Simulation summary

| Crystal | Space group | Functional | Result |
|---|---|---|---|
| KNiO2 | C2/m | r2SCAN+rVV10 | cell volume V 92.08 Å³; number of atoms in the cell 8 |
| α-VO(SO4) | P4/n | r2SCAN+rVV10 | cell volume V 153.7 Å³; number of atoms in the cell 14; volume per atom 10.98 Å³ |
| Fe3Pd3Ni2 | Pmmm | SevenNet-0 (machine-learned potential) | cell volume V 104.1 Å³; number of atoms in the cell 8 |
| triclinic AgAs₃SiSn | P1 | LDA | cell volume V (Z = 2) 287.4 Å³ |
| cubic Cs₂I₆LiLu | Fm3̄m | GGA-PBEsol | cell volume V (40 atoms) 1606 Å³ |
| rhombohedral BiSc₃Se₆ | R3̄ | HSE | cell volume V (hexagonal axes, 30 atoms) 810.3 Å³ |
| cubic C₃GeSi₄ | P4̄3m | SCAN | cell volume V (Z = 1) 101.6 Å³ |
| CaYIr2Ga | Imm2 | GGA-PBEsol | cell volume V (10 atoms) 197.3 Å³ |
| monoclinic Ni₆SnSr₂ | C2/m | HSE | cell volume V 301.5 Å³; number of atoms in the cell 18 |
| hexagonal AsC₂SiTi₄ | P6̄m2 | r²SCAN | cell volume V (Z = 1) 104.7 Å³; volume per atom 13.09 Å³ |
| rhombohedral BiMn₃O₈Tl₂ | R3̄m | PBE+U | cell volume V (hexagonal axes) 604.8 Å³; number of formula units Z 3 |
| triclinic C₁₂H₁₂N₂O₁₆Yb₂ | P1̄ | r2SCAN+rVV10 | cell volume V 421.1 Å³; number of formula units Z 1; volume per atom 9.570 Å³ |